According to r2SCAN meta-GGA, As$_{20}$CaMg$_{9}$Si$_{10}$ in I-4 has a unit-cell volume of 1894 Å³ and a number of formula units Z of 2.

At the DFT (PBEsol) level, GaHf$_{2}$Nb in P4/mmm shows a unit-cell volume of 74.21 Å³ and a number of atoms in the cell of 4.

At the HISS level, Rb3Na2I5 in Immm shows a unit-cell volume of 835.7 Å³, a number of formula units Z of 2 and a volume per atom of 41.78 Å³.

At the r2SCAN meta-GGA level, RbPbBr3 in Pnma shows a unit-cell volume of 721.1 Å³, a number of atoms in the cell of 20 and a volume per atom of 36.06 Å³.

At the r2SCAN+rVV10 level, Ti2Si2O7 in C2/m shows a unit-cell volume of 241.1 Å³ and a number of formula units Z of 2.

According to DFT (PBEsol), Z-phase CrNTa in P4/nmm has a unit-cell volume of 65.18 Å³ and a number of formula units Z of 2.

At the DFT (PBEsol) level, ordered In$_{0.5}$Ga$_{2.5}$N$_{2}$As in Cm shows a unit-cell volume (24 atoms) of 365.4 Å³.

At the vdW-DF2 level, Hf3ZrV4Ge4 in I4mm shows a unit-cell volume of 423.4 Å³ and a number of atoms in the cell of 24.

According to DFT (PBEsol), Ba2PtPd in P21/m has a unit-cell volume (8 atoms) of 231.5 Å³.

According to DFT (PBE), Cl$_{2}$Pd in I4/m has a unit-cell volume (Z = 12) of 1151 Å³.

According to r2SCAN meta-GGA, AlGaNi$_{3}$Ta in Pmm2 has a unit-cell volume (6 atoms) of 75.22 Å³ and a volume per atom of 12.54 Å³.

At the mBEEF level, BiNaSe$_{2}$ in R-3m shows a unit-cell volume (hexagonal axes, 12 atoms) of 321.6 Å³.

At the HSE06 hybrid DFT level, MnNi5 in P-62m (remark: doubtful) shows a unit-cell volume (6 atoms) of 70.04 Å³.

According to r2SCAN meta-GGA, La8RhIn2 in C2/m has a unit-cell volume of 697.0 Å³, a number of formula units Z of 2 and a volume per atom of 31.68 Å³.

According to PET-MAD-S 1.6+D3(BJ) (machine-learned potential), C$_{12}$H$_{16}$NiO$_{2}$S$_{8}$ in P-1 has a unit-cell volume of 469.8 Å³, a number of atoms in the cell of 39 and a volume per atom of 12.05 Å³.

According to r2SCAN meta-GGA, As$_{2}$Co$_{5}$Si$_{2}$Ti$_{4}$ in Cmm2 has a unit-cell volume (Z = 2) of 351.0 Å³.

At the r2SCAN meta-GGA level, BrMgSbTe$_{2}$ in C2/m shows a unit-cell volume (20 atoms) of 643.4 Å³.

At the r2SCAN0 level, FeSi-type OsSi shows a unit-cell volume of 105.2 Å³ and a number of formula units Z of 4.

At the MACE-MPA-0 (machine-learned potential) level, Ag$_{6}$Au$_{5}$Ga in Immm shows a unit-cell volume of 429.2 Å³ and a number of formula units Z of 2.

According to MACE-MPA-0 (machine-learned potential), Cu$_{6}$Ni in C2/m has a unit-cell volume (Z = 2) of 165.9 Å³.

According to DFT (PBEsol), ordered Hf$_{0.4}$Zr$_{0.2}$Ti$_{0.4}$N in I4/mmm has a unit-cell volume of 215.2 Å³ and a number of atoms in the cell of 20.

At the r2SCAN meta-GGA level, AlB3C3 in R-3c shows a unit-cell volume (hexagonal axes) of 370.0 Å³ and a number of formula units Z of 6.

At the r2SCAN meta-GGA level, Mg2Zn3STe4 in R3m shows a unit-cell volume (hexagonal axes, 30 atoms) of 849.7 Å³ and a volume per atom of 28.32 Å³.

According to PW91, Ga$_{3}$Te in Fm-3m has a unit-cell volume (16 atoms) of 373.8 Å³ and a volume per atom of 23.36 Å³.

According to r2SCAN+D3(BJ)+SOC, Ga$_{3}$HfRh$_{6}$Zr$_{2}$ in Immm has a unit-cell volume of 365.3 Å³ and a number of atoms in the cell of 24.

At the r2SCAN meta-GGA level, Y5Mg24 in I-43m shows a unit-cell volume of 1426 Å³ and a number of atoms in the cell of 58.

At the DFT (PBE) level, Ti3Al5 in Pmmm shows a unit-cell volume of 128.3 Å³ and a number of atoms in the cell of 8.

At the r2SCAN meta-GGA level, CNV$_{2}$ in P6$_{3}$/mmc shows a unit-cell volume (Z = 2) of 70.96 Å³.

At the DFT (PBEsol) level, AgGa$_{3}$ in P6$_{3}$/mmc shows a unit-cell volume of 140.6 Å³ and a number of atoms in the cell of 8.

At the DFT (PBEsol) level, Ge$_{2}$SiSn in R3m shows a unit-cell volume (hexagonal axes) of 298.0 Å³, a number of formula units Z of 3 and a volume per atom of 24.84 Å³.

According to r2SCAN+rVV10, HgPbSe$_{2}$ in Cm has a unit-cell volume (8 atoms) of 233.2 Å³.

At the DFT (PBEsol) level, CuGaN$_{2}$Ti$_{4}$ in P-6m2 shows a unit-cell volume of 99.26 Å³ and a number of atoms in the cell of 8.